Cu3GaTe4 (space group Pmn21) | r2SCAN+rVV10 | unit cell volume (Z = 2): 409.6 Å³
NaSnP (space group P63mc) | rev-vdW-DF2 | unit cell volume: 153.4 Å³ | number of atoms in the cell: 6 | volume per atom: 25.57 Å³
Co2Si (space group Pnma) | r2SCAN+rVV10 | unit cell volume (Z = 4): 124.3 Å³
InScS2 (space group P2) | DFT (PBEsol) | unit cell volume: 173.1 Å³ | number of atoms in the cell: 8